Calculated properties

triclinic Sr₂MnMoO₆ [P1, No. 1] | r²SCAN+U | elastic constant C24: 0.5 GPa | elastic constant C25: -5.9 GPa | elastic constant C26: 1.0 GPa | elastic constant C34: -10.6 GPa | elastic constant C35: -3.7 GPa | elastic constant C36: 6.9 GPa